Formula, Symmetry, Method, Remark, E_form [eV/atom], measured
Sm₃Ni₆Ga₂, Im3̄m, r²SCAN, -, -0.48, -
EuLi₄P₃, P4/mmm, GGA-PBEsol, -, -0.83, -
FeInSn2O6, R3, r²SCAN, -, -1.54, -
Hf₃SiO₈, I4̄2m, LDA, doubtful: it includes the strain energy of another functional's geometry, -3.75, -
V₃Te, Pm3̄n, r²SCAN, -, -0.19, -
KOsSi, P4/nmm, optB86b-vdW, -, 0.01, -
Zr₂ZnP, P2₁/m, r²SCAN, -, -0.97, -
Pt₆FeIr, P3̄m1, r²SCAN, -, -0.05, -
MgIn2, Cmcm, r²SCAN, -, -0.05, -
cubic RuSe₂, -, RPBE, -, -0.30, "formation enthalpy -175.3 kJ/mol, or -0.6056 eV/atom (298.15 K, weighted average of second- and third-law evaluations, selenium vapour pressure)"
RbMn₃Cr₂S₈, C2/m, SevenNet-l3i5 (machine-learned potential), -, -0.74, -
Ti2Ni7, Fmmm, GGA-PBEsol, -, -0.35, -